DFT results

At the DFT-r2SCAN level, Cu2Sc2Ge4O13 [P2_1/m] (remark: without LO-TO splitting) shows a highest zone-center phonon of 1000 cm-1.
At the HSE06+SOC level, holes in GeNb2O6 [C2/c] shows a Seebeck coefficient at 900 K (doping 1e+18 per cm³) of 732 μV/K, a Seebeck coefficient at 900 K (doping 1e+19 per cm³) of 533 μV/K, a Seebeck coefficient at 900 K (doping 1e+20 per cm³) of 336 μV/K and a Seebeck coefficient at 900 K (doping 1e+21 per cm³) of 143 μV/K.
According to HSE06+SOC, hole carriers in stibioclaudetite (SbAsO3) has a Seebeck coefficient at 900 K (doping 1e+18 per cm³) of 806 μV/K, a Seebeck coefficient at 900 K (doping 1e+19 per cm³) of 608 μV/K, a Seebeck coefficient at 900 K (doping 1e+20 per cm³) of 409 μV/K and a Seebeck coefficient at 900 K (doping 1e+21 per cm³) of 210 μV/K.
According to DFT-r2SCAN, IrGeP [Pmn21] (at 300 K) has a lattice thermal conductivity of 27 W/(m K), an isotopically pure lattice thermal conductivity of 29 W/(m K), a lattice thermal conductivity in 100 nm grains of 14 W/(m K), a lattice thermal diffusivity of 12 mm²/s, an isochoric heat capacity of 2.30 MJ/(m³ K) and a heat capacity weighted anharmonic linewidth percent of frequency of 0.51.
According to DFT-r2SCAN, MgFe2RuC [P4/mmm] has a log moment slope with log volume of 1.01 and a hydrostatic bulk modulus of 166 GPa.
According to MACE-MPA-0 (machine-learned potential), Na3Ta2BiO9 [P-3m1] has a lowest optical phonon at the zone centre (negative if imaginary) of -98.04 cm⁻¹.
At the DFT-r2SCAN level, a NbPd3 contact on InGaP2 (001) shows an interface energy of 0.33 J/m².
According to DFT-r2SCAN, a Cd_Pd center in CaPd4Sn2 [I4/mcm] (1/16 substitution) (remark: doubtful) has a substitution energy of 0.89 eV.
At the r2SCAN with HSE06 band edges level, a Cl_O center in Pb6B10O21 [P-1] (Wyckoff 2i, at 0.45 0.78 0.47 in direct coordinates) (remark: further charges may be stable) shows a zero phonon line (hole capture at charge 0) of 3.16 eV, a relaxation energy (hole capture at charge 0) of 1.04 eV, a mean phonon energy (hole capture at charge 0) of 43 meV, a classical barrier to nonradiative capture (hole capture at charge 0) of 1.07 eV, an emission peak if radiative (hole capture at charge 0) of 2.11 eV and an emission width at 300 K (hole capture at charge 0) of 0.60 eV.
At the DFT-PBEsol level, Ge5Si3 [Cm] ((010) in-plane biaxial strain of +1%) shows a lowest optical phonon at the zone centre (negative if imaginary) of 68.00 cm⁻¹.
According to r2SCAN+rVV10, Rb2SnS3 [C2/m] has an energy above hull of 0.0 meV/atom, a cohesive energy of 3.51 eV/atom, a density of 3.31 g/cm³ and a formation energy with spin-orbit coupling of -1.114 eV/atom.
At the r2SCAN+rVV10 level, WTe2I [Pmmn] shows a volume of 29.7 Å³/atom.